DFT results

| crystal | space group | system | functional | result |
|---|---|---|---|---|
| In1 Nb6 Si1 | F4$_1$32 | - | DFT (PBEsol) | logarithmic average phonon frequency ω$_{log}$ 16.8 meV; intrinsic London penetration depth 127 nm; superconducting coherence length in the clean limit 3 nm; relative width of the superconducting gap distribution on the Fermi surface 22 %; λ⟨ω²⟩ 593 meV² |
| Cu1 Rh3 | R$\bar{3}$m | spin-orbit: if heavy | DFT (r2SCAN) | logarithmic average phonon frequency ω$_{log}$ 20.1 meV; clean-limit London penetration depth (r2SCAN, with any spin-orbit correction) 32 nm; r2SCAN superconducting coherence length in the clean limit, including any spin-orbit correction 991 nm; electron–phonon coupling constant times mean square phonon energy (r2SCAN, including any spin–orbit correction) 187 meV² |
| B6 Ni2 Y3 | Immm | spin-orbit: if heavy | DFT (r2SCAN) | logarithmic average phonon frequency ω$_{log}$ 36.4 meV; clean-limit London penetration depth (r2SCAN, with any spin-orbit correction) 59 nm; r2SCAN superconducting coherence length in the clean limit, including any spin-orbit correction 641 nm; electron–phonon coupling constant times mean square phonon energy (r2SCAN, including any spin–orbit correction) 880 meV² |